{"compound": "rutile SnO2", "system": "(In_{Sn} + N_{O}) complex", "method": "PBE0", "remark": "N_O(+4) may not be converged; the host may rearrange around N_O(+4)", "E_b for (In_{Sn}-N_{O})^{•••} from In_{Sn}′ + N_{O}^{••••} (positive if bound) [eV]": 2.68}
{"compound": "monoclinic ZrO2", "space_group": "P21/c", "system": "(N_{O} + Ta_{Zr}) complex", "method": "hybrid DFT (HSE06)", "E_b for Fermi level in the middle of the gap (positive if bound) [eV]": 0.50, "E_b for Fermi level at the conduction band minimum (positive if bound) [eV]": 0.14, "E_b for neutral defects (positive if bound) [eV]": 3.55}
{"compound": "3C-SiC", "system": "(H_{i} + H_{i}) complex", "method": "hybrid DFT (HSE06)", "E_b for Fermi level at the valence band maximum (positive if bound) [eV]": -0.33, "E_b for Fermi level in the middle of the gap (positive if bound) [eV]": 0.18, "E_b for Fermi level at the conduction band minimum (positive if bound) [eV]": 0.46, "E_b for neutral defects (positive if bound) [eV]": 2.40}
{"compound": "h-BN", "system": "(C_{B} + C_{B}) complex", "method": "DFT (r2SCAN)", "E_b for (C_{B}-C_{B})^{••} from C_{B}^{•} + C_{B}^{•} (positive if bound) [eV]": -1.44, "E_b for (C_{B}-C_{B})^{•} from C_{B}^{×} + C_{B}^{•} (positive if bound) [eV]": 0.12, "E_b for (C_{B}-C_{B})^{×} from C_{B}^{×} + C_{B}^{×} (positive if bound) [eV]": -0.07, "E_b for (C_{B}-C_{B})′ from C_{B}′ + C_{B}^{×} (positive if bound) [eV]": 0.05}
{"compound": "α-quartz SiO2", "system": "(B_{Si} + Cu_{i}) complex", "method": "PBE0", "E_b for (B_{Si}-Cu_{i})^{•} from B_{Si}^{×} + Cu_{i}^{•} (positive if bound) [eV]": 2.35, "E_b for (B_{Si}-Cu_{i})^{×} from B_{Si}′ + Cu_{i}^{•} (positive if bound) [eV]": 1.56}
{"compound": "HfZrO4", "space_group": "Pc", "system": "(Mg_{Hf} + Sc_{Hf}) complex, modeled as an ordered alloy", "method": "DFT (r2SCAN)", "remark": "the host may rearrange around Mg_Hf(0)", "E_b for (Mg_{Hf}-Sc_{Hf})′ from Mg_{Hf}^{×} + Sc_{Hf}′ (positive if bound) [eV]": 0.94}
{"compound": "Si", "system": "(N_{i} + O_{i}) complex", "method": "hybrid DFT (HSE06)", "E_b for (N_{i}-O_{i})^{•} from N_{i}^{•} + O_{i}^{×} (positive if bound) [eV]": 1.93, "E_b for (N_{i}-O_{i})′ from N_{i}′ + O_{i}^{×} (positive if bound) [eV]": 1.17}
{"compound": "Si2N2O", "space_group": "Cmc21", "system": "N on O's site next to interstitial H", "method": "DFT (r2SCAN)", "E_b for (N_{O}-H_{i})^{•} from N_{O}^{×} + H_{i}^{•} (positive if bound) [eV]": 0.12, "E_b for (N_{O}-H_{i})^{×} from N_{O}′ + H_{i}^{•} (positive if bound) [eV]": 2.83, "E_b for (N_{O}-H_{i})′′ from N_{O}′ + H_{i}′ (positive if bound) [eV]": -0.54}